Simulation summary

Crystal	Symmetry	Method	Calculated bandgap Eg for a single spin orientation [eV]
Br8Co2Tl3	P-1, No. 2	HSE06 hybrid DFT	3.45